First-principles data

compound & space group & case & theory & remark & result \\
\hline
Cd5OTe4 & I-4m2 & - & MACE-MPA-0 (machine-learned potential) & - & G$_{VRH}$ 12.78 GPa; polycrystalline Young's modulus (Hill) 34.66 GPa; elastic stiffness c11 64.43 GPa; elastic stiffness c12 27.09 GPa; elastic stiffness c13 33.09 GPa; elastic stiffness c33 48.74 GPa \\
Ta$_2$Zn$_3$Pt$_3$ & Pmc2$_1$ & m/n superlattice, m = 2, n = 2 & MACE-MPA-0 (machine-learned potential) & - & G$_{VRH}$ 30.78 GPa; polycrystalline Young's modulus (Hill) 86.03 GPa; Poisson's ratio from the Hill-averaged bulk and shear moduli 0.397; polycrystalline longitudinal elastic wave velocity v$_l$ 3.469 km s⁻¹; polycrystalline transverse sound velocity 1.431 km s⁻¹; Debye temperature from elastic constants 192.2 K \\
BaSrLa$_2$Ag$_8$ & Immm & - & PET-MAD-S 1.6 (machine-learned potential) & - & G$_{VRH}$ 17.52 GPa; polycrystalline Young's modulus (Hill) 47.04 GPa; Poisson's ratio from the Hill-averaged bulk and shear moduli 0.342; polycrystalline longitudinal elastic wave velocity v$_l$ 3.203 km s⁻¹; polycrystalline transverse sound velocity 1.569 km s⁻¹; Debye temperature from elastic constants 175.8 K \\
Ca$_3$NiN$_2$O & P4/mmm & - & SevenNet-l3i5 (machine-learned potential) & not the ground state & G$_{VRH}$ 44.39 GPa; polycrystalline Young's modulus (Hill) 112.7 GPa; elastic stiffness c11 139.9 GPa; elastic stiffness c12 49.66 GPa; elastic stiffness c13 43.75 GPa; elastic stiffness c33 181.1 GPa \\
Zn$_5$STe$_4$ & Imm2 & - & Stillinger-Weber (force field) & - & G$_{VRH}$ 26.55 GPa; polycrystalline Young's modulus (Hill) 70.64 GPa; Poisson's ratio from the Hill-averaged bulk and shear moduli 0.331; polycrystalline longitudinal elastic wave velocity v$_l$ 4.391 km s⁻¹; polycrystalline transverse sound velocity 2.209 km s⁻¹; Debye temperature from elastic constants 247.3 K \\
TiNb$_5$C$_3$ & R3 & - & SevenNet-0 (machine-learned potential) & doubtful: the cell is unstable against strain in DFT & G$_{VRH}$ 62.68 GPa; polycrystalline Young's modulus (Hill) 170.1 GPa; elastic stiffness c11 320.2 GPa; elastic stiffness c12 138.7 GPa; elastic stiffness c13 140.3 GPa; elastic stiffness c33 302.6 GPa \\
HfZr$_2$Pt$_3$Ga$_3$ & Amm2 & - & PET-OMAD-S (machine-learned potential) & - & G$_{VRH}$ 63.04 GPa; polycrystalline Young's modulus (Hill) 166.8 GPa; Poisson's ratio from the Hill-averaged bulk and shear moduli 0.323; polycrystalline longitudinal elastic wave velocity v$_l$ 4.404 km s⁻¹; polycrystalline transverse sound velocity 2.252 km s⁻¹; Debye temperature from elastic constants 291.3 K \\
In$_5$GaNP$_4$As & R3 & - & MACE-MPA-0+D3(BJ) (machine-learned potential) & - & G$_{VRH}$ 28.63 GPa; polycrystalline Young's modulus (Hill) 76.33 GPa; elastic stiffness c11 119.3 GPa; elastic stiffness c12 63.05 GPa; elastic stiffness c13 48.11 GPa; elastic stiffness c33 127.7 GPa \\